Calculated properties

formula; symmetry; system; lab value; functional; remark; result
Fr4Br3Cl; Pm-3m; -; -; r2SCAN+rVV10; -; "heat capacity at constant volume (50 K) 156.0 J/(mol K); heat capacity at constant volume (100 K) 186.4 J/(mol K); heat capacity at constant volume (200 K) 196.0 J/(mol K); heat capacity at constant volume (298 K) 197.6 J/(mol K); heat capacity at constant volume (600 K) 199.2 J/(mol K); heat capacity at constant volume (1000 K) 199.2 J/(mol K)"
Mg6Rh2Pt; P-3m1; -; -; DFT (r2SCAN); -; "ΔE_hull 52 meV per atom; cohesive energy per atom 3.46 eV per atom; density of states at the Fermi level 0.23 per eV per atom; bare Sommerfeld coefficient 4.86 mJ/(mol K²); mass density 6.06 g cm⁻³; heat of formation with spin-orbit effects included -0.469 eV per atom"
BaMg4Ge3; P4/mmm; -; -; DFT (r2SCAN); -; "ΔE_hull 0.0 meV per atom; cohesive energy per atom 3.05 eV per atom; density of states at the Fermi level 0.07 per eV per atom; bare Sommerfeld coefficient 1.36 mJ/(mol K²); mass density 4.01 g cm⁻³"
W6MoCr; Cmmm; -; -; DFT (r2SCAN); -; "ΔE_hull 72 meV per atom; cohesive energy per atom 7.05 eV per atom; density of states at the Fermi level 0.41 per eV per atom; bare Sommerfeld coefficient 7.68 mJ/(mol K²); mass density 16.87 g cm⁻³"
Ca5CuZn4; P4/mmm; -; -; DFT (r2SCAN); -; "ΔE_hull 48 meV per atom; cohesive energy per atom 2.20 eV per atom; density of states at the Fermi level 0.66 per eV per atom; bare Sommerfeld coefficient 15.5 mJ/(mol K²); mass density 3.65 g cm⁻³"
RhAu2In2Bi2; C2/m; -; -; DFT (r2SCAN); -; "ΔE_hull 46 meV per atom; cohesive energy per atom 3.30 eV per atom; density of states at the Fermi level 0.37 per eV per atom; bare Sommerfeld coefficient 6.09 mJ/(mol K²); mass density 11.35 g cm⁻³; heat of formation with spin-orbit effects included -0.187 eV per atom"
Pt2CuGa; Cmmm; -; -; DFT (r2SCAN); -; "ΔE_hull 42 meV per atom; cohesive energy per atom 5.00 eV per atom; density of states at the Fermi level 0.29 per eV per atom; bare Sommerfeld coefficient 2.76 mJ/(mol K²); mass density 15.54 g cm⁻³; heat of formation with spin-orbit effects included -0.449 eV per atom"
half-Heusler titanium cobalt antimonide (TiCoSb); -; -; -; DFT (r2SCAN); -; "heat capacity at constant volume (50 K) 12.0 J/(mol K); heat capacity at constant volume (100 K) 37.5 J/(mol K); heat capacity at constant volume (200 K) 61.2 J/(mol K); heat capacity at constant volume (298 K) 68.1 J/(mol K); heat capacity at constant volume (600 K) 73.2 J/(mol K); heat capacity at constant volume (1000 K) 74.1 J/(mol K)"
FrClF4; C2/c; -; -; DFT (r2SCAN); -; "heat capacity at constant volume (50 K) 60.0 J/(mol K); heat capacity at constant volume (100 K) 86.4 J/(mol K); heat capacity at constant volume (200 K) 117.0 J/(mol K); heat capacity at constant volume (298 K) 130.8 J/(mol K); heat capacity at constant volume (600 K) 144.0 J/(mol K); heat capacity at constant volume (1000 K) 147.6 J/(mol K)"
CuAl2-type dimanganese boride (Mn2B); -; -; "density 7.19 g/cm³ (CuAl2 type, X-ray density, X-ray diffraction); Mn2B (phase not stated): Sommerfeld coefficient 13.761 mJ/(mol K²)"; DFT (r2SCAN); -; "ΔE_hull 40 meV per atom; cohesive energy per atom 4.49 eV per atom; density of states at the Fermi level 0.30 per eV per atom; bare Sommerfeld coefficient 2.13 mJ/(mol K²); mass density 7.30 g cm⁻³"
Ba2Pd5Cu5; Pmmm; -; -; DFT (r2SCAN); -; "ΔE_hull 73 meV per atom; cohesive energy per atom 3.96 eV per atom; density of states at the Fermi level 0.27 per eV per atom; bare Sommerfeld coefficient 7.6 mJ/(mol K²); mass density 8.70 g cm⁻³"
FeZn2; I4_1/amd; (001) surface, 5.4 Å film; -; PBEsol+DMFT; -; coefficient of the T-linear term in the electronic heat capacity 80.73 mJ/(mol K²)
ZrTi5AlP2; Amm2; -; -; PBEsol+DMFT; -; coefficient of the T-linear term in the electronic heat capacity 9.756 mJ/(mol K²)
ErRhSn; P-62m; -; -; DFT (r2SCAN); 4f levels left out; "ΔE_hull 0.0 meV per atom; density of states at the Fermi level 0.53 per eV per atom; bare Sommerfeld coefficient 3.75 mJ/(mol K²); mass density 10.55 g cm⁻³; heat of formation with spin-orbit effects included -0.973 eV per atom"
La3(BO3)S3; P-1; -; -; DFT (r2SCAN); -; "phonon entropy S_ph(50 K) 23 J/(mol K); phonon entropy S_ph(100 K) 80 J/(mol K); phonon entropy S_ph(200 K) 183 J/(mol K); phonon entropy S_ph(298 K) 258 J/(mol K); phonon entropy S_ph(600 K) 410 J/(mol K); phonon entropy S_ph(1000 K) 530 J/(mol K)"
In2AlN3; Cmc21; -; -; r2SCAN, quasi-harmonic to first order, at constant pressure, with the electrons' part, if any; -; heat capacity at constant pressure at 300 K (r2SCAN) 108.6 J/(mol K)
Sc3CuAl; Cmcm; -; -; DFT (r2SCAN); -; "ΔE_hull 74 meV per atom; cohesive energy per atom 4.17 eV per atom; density of states at the Fermi level 0.68 per eV per atom; bare Sommerfeld coefficient 8.00 mJ/(mol K²); mass density 3.78 g cm⁻³"
Sc2Zn3Ga; Fmmm; -; -; DFT (r2SCAN); -; "ΔE_hull 15 meV per atom; cohesive energy per atom 3.05 eV per atom; density of states at the Fermi level 0.51 per eV per atom; bare Sommerfeld coefficient 7.26 mJ/(mol K²); mass density 5.73 g cm⁻³"
Cu2V3W(PO4)6; P1; -; -; r2SCAN+U; -; "ΔE_hull 31 meV per atom; density of states at the Fermi level 0.29 per eV per atom; bare Sommerfeld coefficient 24.8 mJ/(mol K²); mass density 3.81 g cm⁻³; DOS(E_F) (with SOC) 0.29 per eV per atom"
Mn2NiAl3; P4/mmm; -; -; DFT (r2SCAN); -; "ΔE_hull 7 meV per atom; cohesive energy per atom 4.08 eV per atom; density of states at the Fermi level 0.46 per eV per atom; bare Sommerfeld coefficient 6.48 mJ/(mol K²); mass density 5.28 g cm⁻³"
Cu2CdSiSe4; I-42m; -; -; DFT (r2SCAN); -; "heat capacity at constant volume (50 K) 72.0 J/(mol K); heat capacity at constant volume (100 K) 131.2 J/(mol K); heat capacity at constant volume (200 K) 173.6 J/(mol K); heat capacity at constant volume (298 K) 186.4 J/(mol K); heat capacity at constant volume (600 K) 196.0 J/(mol K); heat capacity at constant volume (1000 K) 198.4 J/(mol K)"
La3Ir2Ga4; C2/m; -; -; DFT (r2SCAN); -; "ΔE_hull 75 meV per atom; cohesive energy per atom 4.92 eV per atom; density of states at the Fermi level 0.68 per eV per atom; bare Sommerfeld coefficient 14.49 mJ/(mol K²); mass density 8.88 g cm⁻³; heat of formation with spin-orbit effects included -0.762 eV per atom"
La3MgC; C2/m; -; -; DFT (r2SCAN); -; "ΔE_hull 64 meV per atom; cohesive energy per atom 4.34 eV per atom; density of states at the Fermi level 0.86 per eV per atom; bare Sommerfeld coefficient 10.10 mJ/(mol K²); mass density 5.26 g cm⁻³"
Ba2Ga5Al3; P-4m2; -; -; DFT (r2SCAN); -; "ΔE_hull 34 meV per atom; cohesive energy per atom 3.33 eV per atom; density of states at the Fermi level 0.23 per eV per atom; bare Sommerfeld coefficient 5.4 mJ/(mol K²); mass density 5.13 g cm⁻³"
Al4Ge3; P-4m2; -; -; PET-MAD, harmonic, at constant volume, on a structure that the potential relaxed and DFT didn't; -; harmonic phonon heat capacity at 298 K calculated with a machine-learned potential 160.3 J/(mol K)
Dy2Zr2N3; C2/m; -; -; r2SCAN, harmonic; -; "r2SCAN ratio of the top to the bottom of the first phonon gap (1 if gapless) 1.47; zero-point vibrational energy (ZPVE) from the r2SCAN meta-GGA 52.2 meV per atom; entropy of lattice vibrations at 298 K at the r2SCAN level 164.5 J/(mol K)"
CaLaCuIn; F-43m; -; -; DFT (r2SCAN); -; "ΔE_hull 113 meV per atom; cohesive energy per atom 3.41 eV per atom; density of states at the Fermi level 0.72 per eV per atom; bare Sommerfeld coefficient 6.80 mJ/(mol K²); mass density 5.51 g cm⁻³"
YMn2Ga2C; P4/mmm; -3% uniaxial strain along [100], other dimensions held; -; PBEsol+DMFT; -; coefficient of the T-linear term in the electronic heat capacity 44.490 mJ/(mol K²)
CaSrSb; I4/mmm; -; -; DFT (PBEsol); -; "minimum optical phonon frequency ω_min at the Γ point (imaginary modes negative) 67.09 1/cm; isobaric heat capacity at 300 K 75.36 J/(mol K); absolute entropy at 298.15 K 132.30 J/(mol K)"
Sc5MgIn6; Immm; -; -; DFT (r2SCAN); -; "ΔE_hull 23 meV per atom; cohesive energy per atom 3.51 eV per atom; density of states at the Fermi level 0.49 per eV per atom; bare Sommerfeld coefficient 13.9 mJ/(mol K²); mass density 5.85 g cm⁻³"
CaNi2GeAs; I4mm; -; -; r2SCAN+DMFT at 600 K with a fixed double counting; -; "magnetic-ion contribution to the states at the poorer edge of the DMFT gap (0 if there is no gap or a wide band sets it) 0.00 %; electronic heat capacity coefficient by DMFT 8.30 mJ/(mol K²)"
NiAl4; I4/m; -1.2% biaxial strain in the (001) plane; -; PBEsol+DMFT; -; coefficient of the T-linear term in the electronic heat capacity 5.190 mJ/(mol K²)